First-principles data

r2SCAN+U gives monoclinic La₂CoMnO₆ a volume of the conventional unit cell (20 atoms) of 237.0 Å³.

PBEsol gives TiIr₂NiSi₄ (space group Pm) a volume of the conventional unit cell of 109.9 Å³, a number of atoms in the cell of 8 and a volume per atom of 13.74 Å³.

PBEsol predicts that Sb₂O₃ (space group P2₁/c) (remark: doubtful) has a volume of the conventional unit cell (Z = 4) of 329.0 Å³.

HSE06 gives Mg₂BN₂Br (space group C2/c) a volume of the conventional unit cell of 370.8 Å³ and a number of formula units Z of 4.